First-principles data

## zinc-blende ZnS (F$\bar{4}$3m), (001) plane strained biaxially by -1%
PBEsol results
shear modulus (Hill average): 34.41 GPa
Young's modulus (Hill average): 90.68 GPa
energy relative to the unstrained cell: 1.489 meV/atom
Poisson's ratio (Hill average): 0.318
longitudinal speed of sound in a polycrystal: 5.498 km/s
experiment: unstrained ZnS (cubic, F-43m): shear modulus = 33 GPa (293 K, polycrystal average from single-crystal data); unstrained ZnS (sphalerite, F-43m): Poisson's ratio = 0.29 (CVD material); unstrained ZnS (zinc blende, F-43m): Young's modulus = 74.5 GPa; unstrained ZnS (β, F-43m): longitudinal speed of sound = 5.51 km/s

## Cs2Sr(TeO3)2 (R-3m)
HSE06 results
theoretical band gap: 4.78 eV

## Nb4Ru (I4/m)
PBE results
bulk modulus: 197 GPa

## Rb$_{3}$Li$_{2}$Mn$_{3}$O$_{8}$ (P2)
r2SCAN+U results
largest atomic moment: 3.11 μB
magnetisation: 0.00 T
lead of parallel spins over the best other order: -96.8 meV per magnetic atom

## CuSnO2 (P4mm), sheet, 3 layers
rev-vdW-DF2 results
cleavage energy: 0.27 J/m²

## ordered Sc$_{0.5}$Ga$_{0.5}$N (P$\bar{4}$m2)
PET-OMat-S (machine-learned potential) results
volume: 13.2 Å³ per atom

## CaTl$_{2}$Pb (P3$_{1}$21)
r2SCAN results
formation energy: -0.32 eV per atom

## KMnAs (P4/nmm)
r2SCAN+rVV10 results
magnetic moment: 0.00 μB per atom

## Na$_{2}$MgH$_{4}$ (I4/mmm)
HSE06 results
theoretical band gap: 4.56 eV

## CsSnI$_{2}$Cl (Pnma)
G₀W₀@r2SCAN (with r2SCAN's spin-orbit coupling added) results
theoretical least direct gap by G0W0 with spin-orbit coupling: 3.56 eV
theoretical excess of the least direct gap over the band gap by G0W0 with spin-orbit coupling: 0.07 eV

## WMoC (R3m)
WC results
remark: doubtful: it includes the strain energy of another functional's geometry
formation energy: -0.09 eV per atom

## CoRhGe (Pnma)
the learned potential PET-OMATPES, at its own relaxed structure and not DFT's results
volume in a learned potential, at its own relaxed structure: 12.91 Å³ per atom
formation energy in a learned potential, at its own relaxed structures: -0.274 eV per atom
energy above rivals in a learned potential, at its own relaxed structures: 102 meV per atom

## TaTiCN (P4/mmm), neutral point defect C$_{\mathrm{N}}$, 32 atoms per supercell
PBEsol results
density of states within about 0.4 eV of the Fermi level: 0.343 states/eV per atom

## Sc$_{2}$IrGe$_{2}$ (C2/m)
r2SCAN results
density: 7.83 g/cm³
energy above competing phases: 25 meV/atom
cohesive energy: 5.54 eV/atom
states at Fermi level: 0.41 per eV per atom

## ordered Hf$_{0.25}$Zr$_{0.5}$Ti$_{0.25}$N (I$\bar{4}$m2)
SevenNet-l3i5 (machine-learned potential) results
lowest optical phonon at the zone centre (negative if imaginary): 140.1 cm⁻¹

## KTaB$_{2}$O$_{6}$ (Pmc2$_{1}$)
PBEsol results
theoretical least direct gap: 3.67 eV

## Li$_{9}$Mg$_{3}$Ir$_{4}$ (P$\bar{4}$3m), spin polarisation off
r2SCAN results
theoretical band gap: 0.00 eV

## PtAu (R-3m)
PBEsol results
lowest optical phonon at the zone centre (negative if imaginary): 68.48 cm⁻¹
resistivity from phonons at 300 K (in the basal plane): 4.378 μΩ cm
resistivity from phonons at 300 K (along c): 3.275 μΩ cm
electron-phonon coupling constant λ: 0.187
electrons' mean free path at 300 K: 26.20 nm
experiment: Au0.5Pt0.5 (alloy): resistivity = 43.5 μΩ cm (quenched single-phase solid solution, approximate maximum near 50% Au)

## MgZn2Se3 (I-4m2)
PBEsol results
remark: without LO-TO splitting
highest zone-center phonon: 320 cm⁻¹

## BaSnS$_{2}$ (P2$_{1}$/c)
r2SCAN+rVV10 results
formation energy: -1.53 eV per atom

## NaPd2S3 (P63mc)
r2SCAN+rVV10 results
magnetic moment: 0.00 μB per atom

## K$_{2}$MnO$_{3}$ (C2/c)
r2SCAN+U results
largest atomic moment: 2.63 μB
magnetisation: 0.00 T
lead of parallel spins over the best other order: -63 meV per magnetic atom

## Ti$_{4}$C$_{3}$N (R$\bar{3}$m), neutral point defect v$_{\mathrm{Ti}}$ (next to 3 C and 3 N), 32-atom supercell, elemental reference states
r2SCAN results
remark: doubtful: it includes the strain energy of another functional's geometry
formation energy: 6.99 eV

## TbRhBi (F$\bar{4}$3m)
r2SCAN results
density: 10.71 g/cm³
energy above competing phases: -31 meV/atom
states at Fermi level: 0.99 per eV per atom